Simulation summary

| Formula | Space group | Theory | Remark | Result |
|---|---|---|---|---|
| C54 TiSi2 | Fddd | PET-MAD-S 1.6 (machine-learned potential) | - | unit cell volume 332.5 Å³; number of formula units Z 8 |
| triclinic Cu1 Hf1 O5 Sn1 | P1, triclinic | r2SCAN+rVV10 | - | volume of the unit cell (Z = 10) 934.4 Å³; volume per atom 11.68 Å³ |
| cubic Cd1 Co3 N1 | Pm-3m, cubic | PET-OMat-S (machine-learned potential) | - | volume of the conventional unit cell 57.12 Å³; number of formula units Z 1 |
| CrVAl | I4mm | r²SCAN | - | cell volume V 78.98 Å³; number of formula units Z 2 |
| Cu5AuSn2 | Amm2 | GGA-PBEsol | - | volume of the unit cell 236.1 Å³; number of formula units Z 2 |
| orthorhombic Cl2 Cu1 Li4 N1 | Immm, orthorhombic | HSE | - | unit-cell volume 250.1 Å³; number of formula units Z 2 |
| BaCaBiBr | R-3m | SevenNet-0 (machine-learned potential) | - | cell volume V (hexagonal axes) 975.5 Å³; number of formula units Z 6 |
| monoclinic B12 Na1 O5 Si2 | C2/m, monoclinic | r2SCAN+rVV10 | - | cell volume 711.2 Å³; number of formula units Z 4; volume per atom 8.890 Å³ |
| cubic Br1 Na6 O5 P1 | F-43m, cubic | r²SCAN | - | cell volume (Z = 4) 820.7 Å³ |
| hexagonal trisodium antimonide | - | GGA-PBEsol | - | unit cell volume 229.8 Å³; number of atoms in the cell 8 |
| monoclinic Mn2 Nb1 Ti6 | C2/m, monoclinic | r²SCAN | - | unit cell volume (Z = 2) 278.6 Å³ |
| rhombohedral Mo3 W4 | R3m, rhombohedral | r²SCAN | - | conventional cell volume (hexagonal axes, Z = 3) 331.6 Å³; volume per atom 15.79 Å³ |
| HfZrSiPd | Pm | r²SCAN | - | cell volume V (8 atoms) 146.1 Å³ |
| tetragonal Ir1 Ta1 | I4_1/amd, tetragonal | GGA-PBEsol | - | volume of the conventional unit cell 125.6 Å³; number of formula units Z 4 |
| triclinic Br2 Cl1 I3 Li6 | P1, triclinic | r²SCAN | - | cell volume (12 atoms) 335.1 Å³ |
| L10 NiFe | P4/mmm, tetragonal | GGA-PBEsol | not the ground state | conventional cell volume 21.21 Å³; number of formula units Z 1 |